With r²SCAN+rVV10, we obtain for Lu2MgSe4 (Fd-3m) a C_v(50 K) of 63.0 J/(mol K), a C_v(100 K) of 121.8 J/(mol K), a C_v(200 K) of 157.5 J/(mol K), a C_v(298 K) of 166.6 J/(mol K), a C_v(600 K) of 172.2 J/(mol K) and a C_v(1000 K) of 173.6 J/(mol K).
With r2SCAN, we obtain for LaPdAlN (P4/nmm) an E_hull of 49 meV atom⁻¹, an E_coh of 5.30 eV/atom, a density of states at the Fermi energy of 0.33 per eV per atom, a band-structure Sommerfeld coefficient γ_band of 3.08 mJ/(mol K²) and a crystallographic density D_x of 6.80 g/cc.